{"formula": "RhPTe", "sg": "Pbca", "case": "temperature: 600, bands: hse06, doping: 21", "xc": "r²SCAN's bands fitted to HSE06's (with spin-orbit coupling)", "E_g used (HSE06+SOC, < 0 for band overlap) [eV]": 1.08}